First-principles data

| crystal | symmetry | functional | result |
|---|---|---|---|
| monoclinic C3 Cr1 S6 Ta6 | No. 12 | r2SCAN | energy above hull 7 meV/atom; cohesive energy 6.78 eV/atom; states at Fermi level 0.25 per eV per atom; unenhanced Sommerfeld coefficient 9.6 mJ/(mol K²); density 9.26 g/cm³; formation energy with spin-orbit coupling -1.034 eV/atom |
| orthorhombic Ag5 Bi1 Y6 | No. 71 | r2SCAN | energy above hull 58 meV/atom; cohesive energy 3.85 eV/atom; states at Fermi level 0.70 per eV per atom; unenhanced Sommerfeld coefficient 19.8 mJ/(mol K²); density 7.17 g/cm³; formation energy with spin-orbit coupling -0.396 eV/atom |
| tetragonal Au1 Nb2 Ru1 | No. 123 | r2SCAN | energy above hull 49 meV/atom; cohesive energy 5.84 eV/atom; states at Fermi level 0.69 per eV per atom; unenhanced Sommerfeld coefficient 6.48 mJ/(mol K²); density 12.32 g/cm³; formation energy with spin-orbit coupling -0.227 eV/atom |
| tetragonal La1 Nb1 Ru2 | No. 123 | r2SCAN | energy above hull 104 meV/atom; cohesive energy 5.94 eV/atom; states at Fermi level 0.83 per eV per atom; unenhanced Sommerfeld coefficient 7.84 mJ/(mol K²); density 9.59 g/cm³ |
| Ni2RhPt8 | P-1 | r2SCAN | energy above hull 27 meV/atom; cohesive energy 5.53 eV/atom; states at Fermi level 1.10 per eV per atom; unenhanced Sommerfeld coefficient 28.6 mJ/(mol K²); density 18.5 g/cm³; formation energy with spin-orbit coupling -0.048 eV/atom |
| tetragonal Ag1 Al3 Pt4 Y2 | No. 115 | r2SCAN | energy above hull 93 meV/atom; cohesive energy 5.50 eV/atom; states at Fermi level 0.45 per eV per atom; unenhanced Sommerfeld coefficient 10.7 mJ/(mol K²); density 10.27 g/cm³; formation energy with spin-orbit coupling -1.019 eV/atom |
| trigonal In1 Rh3 Y2 | No. 164 | r2SCAN | energy above hull 14 meV/atom; cohesive energy 5.31 eV/atom; states at Fermi level 0.33 per eV per atom; unenhanced Sommerfeld coefficient 4.62 mJ/(mol K²); density 8.94 g/cm³ |
| tetragonal Ge2 Ir2 Y1 | No. 129 | r2SCAN | energy above hull 8 meV/atom; cohesive energy 6.06 eV/atom; states at Fermi level 0.45 per eV per atom; unenhanced Sommerfeld coefficient 5.30 mJ/(mol K²); density 11.59 g/cm³; formation energy with spin-orbit coupling -0.822 eV/atom |
| HfTiCu | P4/nmm | r2SCAN | energy above hull 11 meV/atom; cohesive energy 5.10 eV/atom; states at Fermi level 0.47 per eV per atom; unenhanced Sommerfeld coefficient 3.36 mJ/(mol K²); density 9.54 g/cm³; formation energy with spin-orbit coupling -0.125 eV/atom |
| orthorhombic La1 Mn4 O12 Sr3 | No. 25 | r²SCAN+U | energy above hull 10 meV/atom; states at Fermi level 0.10 per eV per atom; unenhanced Sommerfeld coefficient 4.6 mJ/(mol K²); density 6.00 g/cm³ |
| orthorhombic Hf4 Pd1 Ru3 | No. 47 | r2SCAN | energy above hull 57 meV/atom; cohesive energy 6.82 eV/atom; states at Fermi level 0.63 per eV per atom; unenhanced Sommerfeld coefficient 11.92 mJ/(mol K²); density 13.6 g/cm³; formation energy with spin-orbit coupling -0.770 eV/atom |
| Y4In3 | R-3 | r2SCAN | energy above hull 55 meV/atom; cohesive energy 3.93 eV/atom; states at Fermi level 0.74 per eV per atom; unenhanced Sommerfeld coefficient 12.25 mJ/(mol K²); density 6.04 g/cm³ |
| tetragonal Sb4 Sc5 Te1 | No. 87 | r²SCAN+rVV10 | energy above hull 2 meV/atom; cohesive energy 4.67 eV/atom; states at Fermi level 0.26 per eV per atom; unenhanced Sommerfeld coefficient 6.1 mJ/(mol K²); density 5.55 g/cm³; formation energy with spin-orbit coupling -1.196 eV/atom |
| cubic Cr2 Pd1 Te4 | No. 227 | r²SCAN+rVV10 | energy above hull 57 meV/atom; cohesive energy 3.51 eV/atom; states at Fermi level 0.45 per eV per atom; unenhanced Sommerfeld coefficient 7.49 mJ/(mol K²); density 6.76 g/cm³; formation energy with spin-orbit coupling -0.368 eV/atom |
| tetragonal Ga2 Mn1 Ti1 | No. 123 | r2SCAN | energy above hull 37 meV/atom; cohesive energy 3.76 eV/atom; states at Fermi level 0.61 per eV per atom; unenhanced Sommerfeld coefficient 5.72 mJ/(mol K²); density 6.79 g/cm³ |
| tetragonal Co3 Ga1 Sc4 | No. 123 | r2SCAN | energy above hull 20 meV/atom; cohesive energy 4.54 eV/atom; states at Fermi level 0.52 per eV per atom; unenhanced Sommerfeld coefficient 9.84 mJ/(mol K²); density 5.32 g/cm³ |
| orthorhombic P1 Te1 Zr1 | No. 71 | r2SCAN | energy above hull 19 meV/atom; cohesive energy 4.85 eV/atom; states at Fermi level 0.08 per eV per atom; unenhanced Sommerfeld coefficient 0.54 mJ/(mol K²); density 5.92 g/cm³; formation energy with spin-orbit coupling -1.062 eV/atom |
| tetragonal In4 Pd3 Ru1 | No. 123 | r2SCAN | energy above hull 52 meV/atom; cohesive energy 3.96 eV/atom; states at Fermi level 0.30 per eV per atom; unenhanced Sommerfeld coefficient 5.68 mJ/(mol K²); density 10.64 g/cm³ |
| Sc2Rh5AuB2 | P4/mbm | r2SCAN | energy above hull 24 meV/atom; cohesive energy 5.86 eV/atom; states at Fermi level 0.46 per eV per atom; unenhanced Sommerfeld coefficient 10.9 mJ/(mol K²); density 9.97 g/cm³; formation energy with spin-orbit coupling -0.754 eV/atom |
| hexagonal Ru1 Sc2 Zn3 | No. 194 | r2SCAN | energy above hull 36 meV/atom; cohesive energy 3.56 eV/atom; states at Fermi level 0.69 per eV per atom; unenhanced Sommerfeld coefficient 9.72 mJ/(mol K²); density 6.62 g/cm³ |
| rhombohedral Th2 Zn17 | No. 166 | r2SCAN | energy above hull 0.0 meV/atom; cohesive energy 2.20 eV/atom; states at Fermi level 0.21 per eV per atom; unenhanced Sommerfeld coefficient 9.3 mJ/(mol K²); density 8.63 g/cm³; formation energy with spin-orbit coupling -0.260 eV/atom |
| orthorhombic Ga1 Ge1 Na1 Te3 | No. 63 | r²SCAN+rVV10 | energy above hull 60 meV/atom; cohesive energy 3.07 eV/atom; states at Fermi level 0.03 per eV per atom; unenhanced Sommerfeld coefficient 0.42 mJ/(mol K²); density 5.27 g/cm³; formation energy with spin-orbit coupling -0.439 eV/atom |
| Y2Pt3Al5 | Cmc21 | r2SCAN | energy above hull 30 meV/atom; cohesive energy 5.41 eV/atom; states at Fermi level 0.42 per eV per atom; unenhanced Sommerfeld coefficient 10.0 mJ/(mol K²); density 8.27 g/cm³; formation energy with spin-orbit coupling -1.085 eV/atom |
| SrSnGe | P63/mmc | r2SCAN | energy above hull 49 meV/atom; cohesive energy 3.52 eV/atom; states at Fermi level 0.13 per eV per atom; unenhanced Sommerfeld coefficient 0.90 mJ/(mol K²); density 5.24 g/cm³; formation energy with spin-orbit coupling -0.539 eV/atom |
| orthorhombic La1 Pt1 Zn3 | No. 63 | r2SCAN | energy above hull 24 meV/atom; cohesive energy 3.45 eV/atom; states at Fermi level 0.33 per eV per atom; unenhanced Sommerfeld coefficient 3.85 mJ/(mol K²); density 9.06 g/cm³; formation energy with spin-orbit coupling -0.634 eV/atom |
| Sc2CoSi3 | Cm | r2SCAN | energy above hull 121 meV/atom; cohesive energy 5.12 eV/atom; states at Fermi level 0.55 per eV per atom; unenhanced Sommerfeld coefficient 7.74 mJ/(mol K²); density 4.23 g/cm³ |
| Au7Ga2 | P-62m | r2SCAN | energy above hull 27 meV/atom; cohesive energy 3.37 eV/atom; states at Fermi level 0.23 per eV per atom; unenhanced Sommerfeld coefficient 4.95 mJ/(mol K²); density 16.32 g/cm³; formation energy with spin-orbit coupling -0.080 eV/atom |
| orthorhombic Pd2 Sb1 Sc1 | No. 59 | r2SCAN | energy above hull 78 meV/atom; cohesive energy 4.57 eV/atom; states at Fermi level 0.12 per eV per atom; unenhanced Sommerfeld coefficient 1.16 mJ/(mol K²); density 8.91 g/cm³; formation energy with spin-orbit coupling -0.869 eV/atom |
| monoclinic Cu2 Pd1 Sc8 | No. 12 | r2SCAN | energy above hull 25 meV/atom; cohesive energy 4.28 eV/atom; states at Fermi level 0.60 per eV per atom; unenhanced Sommerfeld coefficient 15.5 mJ/(mol K²); density 4.35 g/cm³ |
| Ti10CuSn6 | P-31m | r2SCAN | energy above hull 17 meV/atom; cohesive energy 4.51 eV/atom; states at Fermi level 0.69 per eV per atom; unenhanced Sommerfeld coefficient 27.5 mJ/(mol K²); density 6.60 g/cm³; formation energy with spin-orbit coupling -0.371 eV/atom |
| rhombohedral Al1 Hf2 Ru4 Sc1 | No. 166 | r2SCAN | energy above hull 18 meV/atom; cohesive energy 6.46 eV/atom; states at Fermi level 0.47 per eV per atom; unenhanced Sommerfeld coefficient 8.80 mJ/(mol K²); density 10.95 g/cm³; formation energy with spin-orbit coupling -0.776 eV/atom |
| tetragonal Au1 Co1 Sc2 | No. 123 | r2SCAN | energy above hull 40 meV/atom; cohesive energy 4.61 eV/atom; states at Fermi level 0.47 per eV per atom; unenhanced Sommerfeld coefficient 4.40 mJ/(mol K²); density 8.05 g/cm³; formation energy with spin-orbit coupling -0.589 eV/atom |